First-principles data

According to r2SCAN+rVV10 shifted to the HSE06 gap, Cs2Se5 (C2/m) has a calculated absorption onset relative to the band gap of 0.06 eV, a photon energy hν at the 10 per micron onset of direct absorption of 2.02 eV, a linear absorption coefficient (direct transitions, 589 nm) of 14 per μm and a theoretical maximum power conversion efficiency of a 0.5 μm thick solar cell from direct absorption of 27.4 %.
At the GGA-PBEsol level, Mg$_{4}$GeSe$_{4}$S (No. 8) shows a longitudinal wave speed c$_{L}$ in a polycrystal of 5.388 km s⁻¹, a v$_{t}$ (polycrystal) of 3.174 km s⁻¹ and an elastic Debye temperature θ$_{D}$ of 385.4 K.
At the r2SCAN+rVV10 level, InNb$_{3}$Te$_{3}$ (No. 11) shows a zz component of the In electric-field-gradient tensor in its principal axis system of -2.34 ×10²¹ V/m², an asymmetry parameter of the electric field gradient at In of 0.01, an In quadrupolar coupling magnitude of 43.6 MHz and a highest In NQR frequency of 7.27 MHz.
At the r²SCAN level, KPdU$_{2}$S$_{4}$ (No. 63) shows an unsigned on-site spin magnetic moment (U, w/ SOC) of 2.12 μB and a total spin magnetization with SOC of 4.77 μB per formula unit.
According to r2SCAN + SOC, HfGeBr$_{6}$ (No. 12) has a hole-band spin splitting of 0.00 meV, a valence-band linear Rashba/Dresselhaus spin-splitting coefficient of 0.00 eV Å, a spin splitting of the conduction band of 0.00 meV and a linear spin-splitting coefficient of the conduction band of 0.00 eV Å.
At the MACE-MPA-0 (machine-learned potential) level, Al$_{4}$P$_{3}$As (No. 115) (+2% (001) biaxial strain, out-of-plane dimension fixed) shows a wavenumber of the lowest-lying optical phonon at the Brillouin zone centre (negative if imaginary) of 106.7 cm⁻¹.
According to r2SCAN+rVV10, Ba4Nb2WO12 (R3m) has a magnetic moment of 0.0 μB per atom.
At the r²SCAN level, Sc$_{5}$Hf$_{5}$C$_{2}$N$_{8}$ (No. 166) shows a decomposition energy (negative if stable) of 10 meV per atom and an atomization energy per atom of 7.22 eV atom⁻¹.
According to r²SCAN, FeAuF$_{6}$ (No. 148) has a lattice parameter c of 14.08 Å, a density ρ of 5.584 g cm⁻³ and an average distance from each atom to its closest neighbor of 1.936 Å.
At the r2SCAN+rVV10 level, MnIn2Se2S2 (C2) shows a phonon cutoff frequency of 329 cm⁻¹, a highest LO phonon frequency at Γ of 326 cm⁻¹, an average phonon wavenumber of 169 cm⁻¹, a Debye temperature θ$_{D}$ from the average phonon frequency of 323 K, a largest phonon band gap of 41 cm⁻¹ and a zero-point energy (ZPE) of 31.3 meV per atom.
At the r2SCAN+rVV10 level, SrPb$_{4}$Se$_{5}$ (No. 71) shows a conduction-band density-of-states effective mass of 1.2 m_e, an effective density of states at the conduction band edge at room temperature of 3.1e+19 cm^-3, an energy distance from the lowest conduction band to the next of 0.14 eV, an effective hole mass of 0.25 m_e, a valence-band density-of-states effective mass of 0.38 m_e and an effective density of states for holes at room temperature of 6e+18 cm^-3.
At the r2SCAN+rVV10 level, the neutral Ga vacancy in ε-gallium monoselenide (at (0, 0, 0.08), Wyckoff 2g, in the Ga-rich regime) shows an unrelaxed E$_{form}$ of 3.68 eV.